With r2SCAN+U, we obtain for GeV2O6 (P-1) a unit cell volume of 93.06 Å³ and a number of atoms in the cell of 9. Calculations on vanadium trichloride (VCl3) (R-3) with rVV10 (remark: not the ground state) yield a unit cell volume (hexagonal axes) of 537.4 Å³ and a number of formula units Z of 6.